Simulation summary

Within r²SCAN, orthorhombic Nb₆C₅ in Pmmm is found to have a cell volume (Z = 1) of 132.9 Å³.